Calculated properties

rhombohedral Ge₂Si₂Te₃ (R-3m, No. 166) / optB86b-vdW / volume of the unit cell (hexagonal axes) 561.8 Å³ / number of formula units Z 3
hcp Ru / EAM (force field) / cell volume 27.16 Å³ / number of atoms in the cell 2 / volume per atom 13.58 Å³
NaC (Immm) / DFT (PBEsol) / unit cell volume 139.9 Å³ / number of atoms in the cell 8
cubic ZrMoCo₄ (F-43m, No. 216) / DFT (PBEsol) / unit-cell volume (24 atoms) 297.9 Å³
Nb3V2Cr (Cmmm) / DFT (PBEsol) / unit-cell volume (Z = 2) 179.6 Å³ / volume per atom 14.97 Å³
monoclinic Ca₄Pd₄ZnHg (C2/m, No. 12) / HSE06 hybrid DFT / unit-cell volume 447.7 Å³ / number of formula units Z 2
Mg5ZnTi4V2N12 (C2/m) / r2SCAN meta-GGA / unit cell volume 466.6 Å³ / number of formula units Z 2 / volume per atom 9.720 Å³
hexagonal CaYB₄ (P6/mmm, No. 191) / revTPSS / volume of the conventional unit cell (Z = 1) 72.58 Å³